Computed values

| Formula | Symmetry | Functional | Result |
|---|---|---|---|
| Ti$_6$C$_3$ON$_2$ | C2/m | DFT-r2SCAN | absolute value of the nuclear quadrupole coupling constant of nitrogen 0.144 MHz; position of the highest-frequency peak in the nitrogen NQR spectrum 0.139 MHz |
| KSrPO$_4$ | Pnma | DFT-r2SCAN | absolute value of the nuclear quadrupole coupling constant of strontium 35.6 MHz; position of the highest-frequency peak in the strontium NQR spectrum 5.45 MHz; phosphorus electric field gradient (V$_{zz}$) -0.48 ×10²¹ V/m²; η of the EFG at P 0.61 |
| SrMgZn | P2$_1$/c | DFT-r2SCAN | absolute value of the nuclear quadrupole coupling constant of magnesium 5.32 MHz; position of the highest-frequency peak in the magnesium NQR spectrum 1.44 MHz; zinc electric field gradient (V$_{zz}$) -2.12 ×10²¹ V/m²; η of the EFG at Zn 0.85; absolute value of the nuclear quadrupole coupling constant of zinc 6.26 MHz; position of the highest-frequency peak in the zinc NQR spectrum 1.70 MHz |
| KBe2GaCl6 | C2/c | r2SCAN+rVV10 | absolute value of the nuclear quadrupole coupling constant of beryllium 0.369 MHz; position of the highest-frequency peak in the beryllium NQR spectrum 0.191 MHz; gallium electric field gradient (V$_{zz}$) 0.87 ×10²¹ V/m²; η of the EFG at Ga 0.24; absolute value of the nuclear quadrupole coupling constant of gallium 3.60 MHz; position of the highest-frequency peak in the gallium NQR spectrum 1.82 MHz |
| La$_2$Ni$_8$Sb | Amm2 | DFT-r2SCAN | absolute value of the nuclear quadrupole coupling constant of antimony 15.4 MHz; position of the highest-frequency peak in the antimony NQR spectrum 4.48 MHz |
| MoCrRh6 | P4/mmm | DFT-r2SCAN | absolute value of the nuclear quadrupole coupling constant of chromium 0.400 MHz; position of the highest-frequency peak in the chromium NQR spectrum 0.200 MHz |
| VCrPt$_2$ | P4/mmm | DFT-r2SCAN | absolute value of the nuclear quadrupole coupling constant of chromium 1.79 MHz; position of the highest-frequency peak in the chromium NQR spectrum 0.895 MHz |
| SrMoO$_3$ | Ibam | r2SCAN+U | absolute value of the nuclear quadrupole coupling constant of molybdenum 4.27 MHz; position of the highest-frequency peak in the molybdenum NQR spectrum 1.24 MHz |
| Mg2Pd9Bi | P4/mmm | DFT-r2SCAN | absolute value of the nuclear quadrupole coupling constant of bismuth 62.3 MHz; position of the highest-frequency peak in the bismuth NQR spectrum 10.4 MHz |
| ScMgZrAg | P4mm | DFT-r2SCAN | absolute value of the nuclear quadrupole coupling constant of magnesium 2.00 MHz; position of the highest-frequency peak in the magnesium NQR spectrum 0.599 MHz; zirconium electric field gradient (V$_{zz}$) 0.41 ×10²¹ V/m²; η of the EFG at Zr 0.00; absolute value of the nuclear quadrupole coupling constant of zirconium 1.73 MHz; position of the highest-frequency peak in the zirconium NQR spectrum 0.518 MHz |
| Sc2V2Ge2C | I4/mmm | DFT-r2SCAN | absolute value of the nuclear quadrupole coupling constant of vanadium 13.8 MHz; position of the highest-frequency peak in the vanadium NQR spectrum 2.94 MHz; germanium electric field gradient (V$_{zz}$) -2.77 ×10²¹ V/m²; η of the EFG at Ge 0.01; absolute value of the nuclear quadrupole coupling constant of germanium 13.1 MHz; position of the highest-frequency peak in the germanium NQR spectrum 2.19 MHz |
| Zr$_6$ON$_2$ | Pnnm | DFT-r2SCAN | absolute value of the nuclear quadrupole coupling constant of nitrogen 0.321 MHz; position of the highest-frequency peak in the nitrogen NQR spectrum 0.265 MHz |
| Mo$_2$MnB$_2$ | Immm | DFT-r2SCAN | absolute value of the nuclear quadrupole coupling constant of manganese 3.05 MHz; position of the highest-frequency peak in the manganese NQR spectrum 0.813 MHz; boron electric field gradient (V$_{zz}$) -0.29 ×10²¹ V/m²; η of the EFG at B 0.42; absolute value of the nuclear quadrupole coupling constant of boron 0.284 MHz; position of the highest-frequency peak in the boron NQR spectrum 0.146 MHz |
| ZrNiAuAl | P6$_3$mc | DFT-r2SCAN | absolute value of the nuclear quadrupole coupling constant of nickel 3.38 MHz; position of the highest-frequency peak in the nickel NQR spectrum 1.69 MHz; aluminum electric field gradient (V$_{zz}$) 3.89 ×10²¹ V/m²; η of the EFG at Al 0.00; absolute value of the nuclear quadrupole coupling constant of aluminum 13.8 MHz; position of the highest-frequency peak in the aluminum NQR spectrum 4.14 MHz |
| RbKNaBi | P6$_3$mc | r2SCAN+rVV10 | absolute value of the nuclear quadrupole coupling constant of potassium 0.611 MHz; position of the highest-frequency peak in the potassium NQR spectrum 0.306 MHz; sodium electric field gradient (V$_{zz}$) 1.66 ×10²¹ V/m²; η of the EFG at Na 0.00; absolute value of the nuclear quadrupole coupling constant of sodium 4.17 MHz; position of the highest-frequency peak in the sodium NQR spectrum 2.08 MHz |
| TiPd$_2$Bi | P4/mmm | DFT-r2SCAN | absolute value of the nuclear quadrupole coupling constant of palladium 104 MHz; position of the highest-frequency peak in the palladium NQR spectrum 31.1 MHz; bismuth electric field gradient (V$_{zz}$) -32.4 ×10²¹ V/m²; η of the EFG at Bi 0.00; absolute value of the nuclear quadrupole coupling constant of bismuth 331 MHz; position of the highest-frequency peak in the bismuth NQR spectrum 55.2 MHz |
| C$_{18}$H$_{16}$N$_{14}$O$_2$Zn | P$\bar{1}$ | r2SCAN+rVV10 | absolute value of the nuclear quadrupole coupling constant of oxygen 8.27 MHz; position of the highest-frequency peak in the oxygen NQR spectrum 2.31 MHz |
| LaMnRuAs$_2$ | I$\bar{4}$m2 | DFT-r2SCAN | absolute value of the nuclear quadrupole coupling constant of manganese 24.6 MHz; position of the highest-frequency peak in the manganese NQR spectrum 7.32 MHz; ruthenium electric field gradient (V$_{zz}$) 5.00 ×10²¹ V/m²; η of the EFG at Ru 0.10; absolute value of the nuclear quadrupole coupling constant of ruthenium 55.6 MHz; position of the highest-frequency peak in the ruthenium NQR spectrum 16.7 MHz |
| Hf$_4$AlP | I422 | DFT-r2SCAN | absolute value of the nuclear quadrupole coupling constant of aluminum 16.9 MHz; position of the highest-frequency peak in the aluminum NQR spectrum 5.07 MHz; phosphorus electric field gradient (V$_{zz}$) 2.15 ×10²¹ V/m²; η of the EFG at P 0.00 |
| Cs2NaNpF6 | Fm-3m | r2SCAN+U | absolute value of the nuclear quadrupole coupling constant of sodium 0.115 MHz; position of the highest-frequency peak in the sodium NQR spectrum 0.057 MHz; fluorine electric field gradient (V$_{zz}$) 0.93 ×10²¹ V/m²; η of the EFG at F 0.23 |
| Ba$_2$NiIr$_3$Sn$_4$ | P$\bar{4}$m2 | DFT-r2SCAN | absolute value of the nuclear quadrupole coupling constant of nickel 7.19 MHz; position of the highest-frequency peak in the nickel NQR spectrum 3.59 MHz |
| Sr$_2$PdGa$_{10}$ | I4/mmm | DFT-r2SCAN | absolute value of the nuclear quadrupole coupling constant of palladium 13.9 MHz; position of the highest-frequency peak in the palladium NQR spectrum 4.18 MHz |